Simulation summary

orthorhombic Al₂PtTa (#65) / r2SCAN / unit cell volume: 123.6 Å³ / number of atoms in the cell: 8
KTlBa2Br6 (R3) / LDA / unit cell volume (hexagonal axes): 1157 Å³ / number of atoms in the cell: 30 / volume per atom: 38.56 Å³
trigonal La₆MnS₁₄Sn₂ (#143) / r2SCAN / unit cell volume: 562.8 Å³ / number of formula units Z: 1
CuMg30BSe32 (Cm) / HSEsol / unit cell volume: 3238 Å³ / number of atoms in the cell: 128 / volume per atom: 25.30 Å³